Computed values

With r²SCAN, we obtain for the Sr-Au-Zn compound SrAuZn (#187) a Bader volume averaged over Sr sites of 19.9 Å^3, a Bader volume averaged over Au sites of 33.4 Å^3 and a Bader volume averaged over Zn sites of 22.1 Å^3.

Calculations on Ca2MnPd5Cu2 (P4/mbm) with r²SCAN yield a Bader volume averaged over Ca sites of 12.6 Å^3, a Bader volume averaged over Mn sites of 13.6 Å^3, a Bader volume averaged over Pd sites of 20.8 Å^3 and a Bader volume averaged over Cu sites of 13.1 Å^3.

Calculations on CaAl<sub>12</sub>Si<sub>4</sub>O<sub>27</sub> (#147) with r²SCAN yield a Bader volume averaged over Ca sites of 12.2 Å^3, a Bader volume averaged over Al sites of 3.2 Å^3, a Bader volume averaged over Si sites of 2.6 Å^3 and a Bader volume averaged over O sites of 12.2 Å^3.

With r2SCAN+rVV10, we obtain for NaBr·2H<sub>2</sub>O (#14) a Bader volume averaged over Na sites of 8.6 Å^3, a Bader volume averaged over O sites of 19.9 Å^3, a Bader volume averaged over H sites of 2.5 Å^3 and a Bader volume averaged over Br sites of 41.3 Å^3.

Calculations on Na2Ni(NH3)2(NH2)4 (I4/m) with r2SCAN+rVV10 yield a Bader volume averaged over Na sites of 8.7 Å^3, a Bader volume averaged over Ni sites of 14.0 Å^3, a Bader volume averaged over N sites of 17.3 Å^3 and a Bader volume averaged over H sites of 4.4 Å^3.

Calculations on Ce2AgBr8 (C2/m) with r2SCAN+rVV10 yield a Bader volume averaged over Ag sites of 20.1 Å^3, a Bader volume averaged over Ce sites of 19.8 Å^3 and a Bader volume averaged over Br sites of 33.4 Å^3.

Calculations on the Mg-Ag-Sn compound Mg<sub>4</sub>AgSn (#15) with r²SCAN yield a Bader volume averaged over Mg sites of 9.5 Å^3, a Bader volume averaged over Ag sites of 39.9 Å^3 and a Bader volume averaged over Sn sites of 54.9 Å^3.

With r2SCAN+rVV10, we obtain for CdInSbTe (#160) a Bader volume averaged over Cd sites of 25.4 Å^3, a Bader volume averaged over In sites of 27.0 Å^3, a Bader volume averaged over Sb sites of 41.9 Å^3 and a Bader volume averaged over Te sites of 44.5 Å^3.